According to r2SCAN, CoLuC2 in Amm2 has a unit cell volume of 90.56 Å³ and a number of formula units Z of 2.

According to r2SCAN, Hg2K2TeO6 in C2/m has a volume of the conventional unit cell (Z = 2) of 362.3 Å³ and a volume per atom of 16.47 Å³.

At the r2SCAN level, TiO2 in P6222 shows a conventional cell volume of 178.1 Å³ and a number of formula units Z of 3.

According to PBE, PrOBr in P4/nmm has a unit cell volume of 142.5 Å³ and a number of atoms in the cell of 6.

At the SevenNet-0 (machine-learned potential) level, GaSrP2O8 in C2/m shows a unit-cell volume (24 atoms) of 321.4 Å³ and a volume per atom of 13.39 Å³.

According to PET-MAD-S 1.6 (machine-learned potential), PtCuSb in F-43m has a unit cell volume of 224.9 Å³ and a number of formula units Z of 4.

At the r2SCAN level, NiAuO2 in R-3m shows a volume of the unit cell (hexagonal axes, Z = 3) of 136.7 Å³.

According to SOGGA, Tl2RuCl2Br4 in C2/m has a cell volume of 475.5 Å³, a number of formula units Z of 2 and a volume per atom of 26.41 Å³.

At the r2SCAN level, Ga3Ir3Ge4 in Im-3m shows a volume of the unit cell of 662.8 Å³ and a number of atoms in the cell of 40.

At the r2SCAN level, OsRuReB6 in Ama2 shows a cell volume V (36 atoms) of 322.6 Å³ and a volume per atom of 8.960 Å³.

According to PBEsol, Sn2ScNaO6 in R3 has a cell volume V (hexagonal axes, Z = 3) of 363.5 Å³.

At the PBEsol level, Pt4YLaSi4 in Cmmm shows a unit cell volume of 356.7 Å³ and a number of formula units Z of 2.

According to r2SCAN, AlGaScN3 in P3m1 has a unit-cell volume (6 atoms) of 72.31 Å³ and a volume per atom of 12.05 Å³.

According to HSE06, AuMgBa2 in Amm2 has a volume of the conventional unit cell of 318.3 Å³ and a number of formula units Z of 2.

According to PBE, B1 LuTe has a volume of the unit cell (8 atoms) of 222.2 Å³.

At the r2SCAN level, ReO3-type ScF3 shows a unit-cell volume (4 atoms) of 65.36 Å³ and a volume per atom of 16.34 Å³.

According to HSE06, GaIrNbLi in F-43m has a unit cell volume of 227.8 Å³ and a number of formula units Z of 4.

According to optB88-vdW, Heusler SnTiCo2 has a unit cell volume (16 atoms) of 224.3 Å³ and a volume per atom of 14.02 Å³.

At the LDA level, montroydite (HgO) in Pnma (remark: doubtful: it relaxed to a cell whose proportions differ from the given one's by over 8%) shows a conventional cell volume (8 atoms) of 114.1 Å³.

At the EAM (force field) level, FeCo2Ni in P4/mmm shows a conventional cell volume of 44.81 Å³ and a number of atoms in the cell of 4.

At the r2SCAN level, BiAgP2S6 in P-1 (remark: it relaxed far from the starting structure) shows a volume of the conventional unit cell (20 atoms) of 461.8 Å³ and a volume per atom of 23.09 Å³.

According to PBE, CdPdLu in P-62m has a unit cell volume (Z = 3) of 190.5 Å³ and a volume per atom of 21.17 Å³.

At the r²SCAN-L level, ZrCl3 in P63/mcm shows a cell volume V (8 atoms) of 220.8 Å³.

At the HSE06+D3 level, C4H10F4SiS2 in P21/c shows a unit cell volume (Z = 4) of 846.9 Å³.